Simulation summary

monoclinic C2H4F2O6Pb2S2 in C2/c was studied in r2SCAN+rVV10, where its G-modulus equals 16.0 GPa, its Young's modulus equals 43.3 GPa, its Poisson's ratio ν equals 0.35, its density equals 4.98 g/cm3, its modulus of hydrostatic compression equals 45.4 GPa and its elastic anisotropy (universal index) equals 0.86.